Simulation summary

| formula | space group | functional | result |
|---|---|---|---|
| Sn2MnO6 | P4_2/mnm | r²SCAN | unit cell volume (18 atoms) 200.0 Å³ |
| MoTcRh2 | Pmm2 | r²SCAN | volume of the conventional unit cell 56.52 Å³; number of formula units Z 1 |
| Ca2ZnIrO6 | P21/c | r²SCAN | cell volume (20 atoms) 230.8 Å³; volume per atom 11.54 Å³ |
| Ir20Y23 | P-1 | r²SCAN | conventional cell volume 910.7 Å³; number of atoms in the cell 43; volume per atom 21.18 Å³ |